First-principles data

Task: estimate the rev-vdW-DF2 result for tin tetrabromide (SnBr4) [I-42m, no. 121].
Answer: conventional cell volume 359.4 Å³, number of atoms in the cell 10 and volume per atom 35.94 Å³

Q: What does PBEsol give for Sc3Ni6ZnIn2 [Immm]?
A: The conventional cell volume is 342.1 Å³ and the number of atoms in the cell is 24.